With WC, we obtain for AgCuSn2 [P-3m1] a density of states within about 0.2 eV of the Fermi energy of 0.341 states/eV per atom and a mean Fermi speed of 10.66 10⁵ m/s. Calculations on ReO2F2 [P4/mmm] with r2SCAN+rVV10 yield an energy width ΔE of the transparent range above the lowest plasmon resonance of 1.11 eV, an energy width of the hyperbolic regime of 1.79 eV, a chroma in the L*a*b* color space of 60, a lightness index L* of 48, an a* of 53 and a CIE b* of 28. With r2SCAN+rVV10, we obtain for Tl2PbZr2S4 [P-3m1] an E_form of -1.18 eV per atom. With r2SCAN meta-GGA, we obtain for LuPt2Cd [I4/mmm] a ρ_calc of 15.60 g/cm^3, an energy above the convex hull of competing phases of 16 meV atom⁻¹, a cohesive energy of 5.12 eV per atom and a density of states at the Fermi level of 0.30 per eV per atom. Calculations on Li4RhO4 [P4_2/mcm] with r2SCAN meta-GGA yield a ρ_calc of 3.23 g/cm^3, an energy above the convex hull of competing phases of 358 meV atom⁻¹ and a cohesive energy of 3.93 eV per atom. With GW (G0W0@r2SCAN), we obtain for Ag2TiBr6 [R3] a calculated bandgap energy of 1.94 eV. With r2SCAN meta-GGA, we obtain for Ni3Be3As2 [R-3m] a ρ_calc of 6.53 g/cm^3, an energy above the convex hull of competing phases of 230 meV atom⁻¹, a cohesive energy of 4.04 eV per atom and a density of states at the Fermi level of 0.42 per eV per atom. Calculations on TlGeI2Cl [Cm] with r2SCAN+rVV10 yield a cell volume per atom of 36.7 Å3/atom. With r2SCAN meta-GGA, we obtain for BaPbSnO3 [P2_1/m] an effective hole mass mh* along the direction of largest mass of 0.80 m0, a splitting between the top two valence bands at the VBM of 1.26 eV, a smallest splitting between the lowest and next conduction bands near the conduction band minimum of 0.00 eV, a smallest energy separation to the next band among states near the valence band maximum of 1.14 eV, an abs(Ec↑ − Ec↓) of 0.00 eV and a magnitude of the exchange splitting of the valence band edge of 0.00 eV. Calculations on Ba3Fe2O5Br2 [I4/mmm] with r2SCAN meta-GGA yield an E_form of -2.38 eV per atom. Calculations on B3 BeSe with HSEsol yield a calculated bandgap energy of 3.38 eV. When BeSe (F-43m) is measured, the band gap is 4.3 eV (adamantine, 300 K). Calculations on Rb2MgGeCl6 [R-3] with r2SCAN+rVV10 yield a magnetic moment of 0.00 μB per atom. With r2SCAN+U, we obtain for Mg2Mn3O8 [R-3m] a ρ_calc of 4.01 g/cm^3. With HSE06 hybrid DFT, we obtain for HgPd2Se3 [R-3m] a calculated bandgap energy of 0.11 eV. With r2SCAN meta-GGA, we obtain for Na2CuCoF6 [P21/c] a calculated bandgap energy of 0.26 eV. With r2SCAN+rVV10, we obtain for Ag2MgGeTe4 [I-4] a calculated bandgap energy of 0.65 eV. With r2SCAN+U, we obtain for MnRhO3 [Pna21] (remark: the magnetic order is undecided) a magnetic moment of 0.80 μB per atom. With a learned potential, quasi-harmonic to first order, on a structure that the potential relaxed and DFT didn't, we obtain for BaSrPb [Pnma] a direction-averaged linear CTE at room temperature (MLIP) of 17.5 ppm/°C, an average Grüneisen parameter at room temperature from a machine-learning potential of 1.40, a MLIP-predicted isochoric thermal pressure coefficient at room temperature of 1.40 MPa/K, a linear thermal expansion coefficient along the a axis at room temperature from a machine-learning potential of 14.8 ppm/°C, an αb (300 K, MLIP) of 20.3 ppm/°C and a coefficient of linear thermal expansion parallel to c at room temperature (machine learning force field) of 17.6 ppm/°C. Calculations on Ni4Ga5 [R-3m] with DFT (PBE) yield a cell volume per atom of 13.4 Å3/atom. Calculations on RbSbO3 [R-3] with optB86b-vdW yield a magnetic moment of 0.00 μB per atom. With r2SCAN meta-GGA, we obtain for RbMn2CrO6 [C2/m] a cell volume per atom of 12.0 Å3/atom. Calculations on WMoSe4 [P-6m2] with r2SCAN+D4, averaged at 300 K yield a direction-averaged hole mass of 0.93 m0. Calculations on 3C-SiC [F-43m] (uniaxial strain ε = +2% along [001]) with DFT (PBEsol) (remark: doubtful) yield a direction-averaged hole mass mh (harmonic mean) of 0.488 m0. Measurements on unstrained SiC (3C, F-43m) find a hole mass of 0.45 m_e. With r2SCAN meta-GGA, we obtain for NaLiCdSe2 [P3m1] a magnetic moment of 0.00 μB per atom.